{"compound": "ZrTiSi", "space_group": "P4/nmm", "system": "(100) surface, 9.4 Å film", "method": "WC", "remark": "doubtful: it includes the strain energy of another functional's geometry", "specific surface energy [J/m^2]": 2.5}